Within r2SCAN+rVV10, amorphous Ge$_{0.35}$Sb$_{0.31}$Se$_{0.25}$S$_{0.09}$ (remark: a learned potential made the glass) is found to have a lattice vibrational entropy at 300 K of 4.87 k_B per atom and a zero-point energy (ZPE) of 26.3 meV/atom. amorphous silicon germanium oxide (Ge/(Si+Ge) = 0.11) was studied in r2SCAN+rVV10 (remark: a learned potential made the glass), where its lattice vibrational entropy at 300 K equals 1.74 k_B per atom and its zero-point energy (ZPE) equals 102 meV/atom. Within r2SCAN+rVV10, amorphous Si73B27 oxide (remark: a learned potential made the glass; the cells have voids) is found to have a lattice vibrational entropy at 300 K of 1.67 k_B per atom and a zero-point energy (ZPE) of 111 meV/atom. Within r2SCAN+rVV10, amorphous Si$_{0.74}$N$_{0.17}$O$_{0.09}$ (mass density 2.383 g cm⁻³) (remark: a learned potential made the glass) is found to have a lattice vibrational entropy at 300 K of 2.04 k_B per atom and a zero-point energy (ZPE) of 76.9 meV/atom. Within r2SCAN+rVV10, amorphous Hf$_{0.31}$Nb$_{0.25}$W$_{0.23}$Zr$_{0.21}$O$_{x}$ (remark: a learned potential made the glass; the cells have voids) is found to have a lattice vibrational entropy at 300 K of 2.42 k_B per atom and a zero-point energy (ZPE) of 71.2 meV/atom. Within r2SCAN+rVV10, amorphous tin gallium indium oxide (Ga/(Sn+Ga+In) = 0.4, In/(Sn+Ga+In) = 0.11) (remark: a learned potential made the glass) is found to have a lattice vibrational entropy at 300 K of 2.35 k_B per atom and a zero-point energy (ZPE) of 69.1 meV/atom. amorphous indium tin zinc oxide (Sn/(In+Sn+Zn) = 0.22, Zn/(In+Sn+Zn) = 0.06) was studied in r2SCAN+rVV10 (remark: a learned potential made the glass), where its lattice vibrational entropy at 300 K equals 2.65 k_B per atom and its zero-point energy (ZPE) equals 61.8 meV/atom. Within r2SCAN+rVV10, amorphous Ta52Ga26Ti22 oxide (remark: a learned potential made the glass) is found to have a lattice vibrational entropy at 300 K of 2.36 k_B per atom and a zero-point energy (ZPE) of 72.5 meV/atom. amorphous W$_{0.4}$Pb$_{0.22}$Te$_{0.38}$O$_{x}$ was studied in r2SCAN+rVV10 (remark: a learned potential made the glass), where its lattice vibrational entropy at 300 K equals 3.03 k_B per atom and its zero-point energy (ZPE) equals 65.0 meV/atom. amorphous silicon zirconium oxynitride (Si$_{0.95}$Zr$_{0.05}$O$_{1.381}$N$_{0.413}$) was studied in r2SCAN+rVV10 (remark: a learned potential made the glass), where its lattice vibrational entropy at 300 K equals 1.56 k_B per atom and its zero-point energy (ZPE) equals 105 meV/atom. Within r2SCAN+rVV10, amorphous Al$_{0.76}$Ti$_{0.24}$O$_{x}$ (remark: a learned potential made the glass) is found to have a lattice vibrational entropy at 300 K of 1.67 k_B per atom and a zero-point energy (ZPE) of 87.0 meV/atom. Within r2SCAN+rVV10, amorphous Zn$_{0.56}$Ge$_{0.3}$Sn$_{0.14}$O$_{x}$ (remark: a learned potential made the glass) is found to have a lattice vibrational entropy at 300 K of 2.55 k_B per atom and a zero-point energy (ZPE) of 67.2 meV/atom. amorphous Te$_{0.58}$Ge$_{0.19}$Se$_{0.12}$Ga$_{0.11}$ was studied in r2SCAN+rVV10 (remark: a learned potential made the glass), where its lattice vibrational entropy at 300 K equals 5.47 k_B per atom and its zero-point energy (ZPE) equals 21.8 meV/atom. amorphous Co$_{0.74}$B$_{0.14}$Si$_{0.07}$Al$_{0.05}$ was studied in r²SCAN (remark: a learned potential made the glass), where its lattice vibrational entropy at 300 K equals 3.04 k_B per atom and its zero-point energy (ZPE) equals 47.8 meV/atom. Within r²SCAN, amorphous Co$_{0.61}$B$_{0.2}$Ti$_{0.19}$ (remark: a learned potential made the glass) is found to have a lattice vibrational entropy at 300 K of 2.99 k_B per atom and a zero-point energy (ZPE) of 49.2 meV/atom. Within r2SCAN+rVV10, amorphous Se$_{0.46}$Ge$_{0.34}$Te$_{0.2}$ (remark: a learned potential made the glass) is found to have a lattice vibrational entropy at 300 K of 5.02 k_B per atom and a zero-point energy (ZPE) of 26.2 meV/atom. amorphous hafnium titanium oxide (Ti/(Hf+Ti) = 0.12) was studied in r2SCAN+rVV10 (remark: a learned potential made the glass), where its lattice vibrational entropy at 300 K equals 2.39 k_B per atom and its zero-point energy (ZPE) equals 68.6 meV/atom. Within r2SCAN+rVV10, amorphous Se$_{0.62}$As$_{0.22}$Si$_{0.16}$ (remark: a learned potential made the glass) is found to have a lattice vibrational entropy at 300 K of 4.59 k_B per atom and a zero-point energy (ZPE) of 32.9 meV/atom. amorphous Si61Mg23B16 oxynitride with 47% N was studied in r2SCAN+rVV10 (remark: a learned potential made the glass), where its lattice vibrational entropy at 300 K equals 1.47 k_B per atom and its zero-point energy (ZPE) equals 106 meV/atom. Within r2SCAN+rVV10, amorphous Si57Ba25Al12B6 oxynitride with 57% N (remark: a learned potential made the glass) is found to have a lattice vibrational entropy at 300 K of 1.95 k_B per atom and a zero-point energy (ZPE) of 94.2 meV/atom. Within r2SCAN+rVV10, amorphous Si$_{0.83}$P$_{0.17}$O$_{x}$ (remark: a learned potential made the glass) is found to have a lattice vibrational entropy at 300 K of 1.71 k_B per atom and a zero-point energy (ZPE) of 105 meV/atom. amorphous Ta$_{0.85}$La$_{0.15}$O$_{x}$ was studied in r2SCAN+rVV10 (remark: a learned potential made the glass), where its lattice vibrational entropy at 300 K equals 2.57 k_B per atom and its zero-point energy (ZPE) equals 69.4 meV/atom. amorphous Si$_{3}$C$_{2}$ (mass density 2.266 g cm⁻³) was studied in r2SCAN+rVV10 (remark: a learned potential made the glass), where its lattice vibrational entropy at 300 K equals 1.62 k_B per atom and its zero-point energy (ZPE) equals 87.1 meV/atom. Within r2SCAN+rVV10, amorphous Zn$_{0.58}$Ga$_{0.22}$W$_{0.2}$O$_{x}$ (remark: a learned potential made the glass) is found to have a lattice vibrational entropy at 300 K of 2.72 k_B per atom and a zero-point energy (ZPE) of 66.0 meV/atom.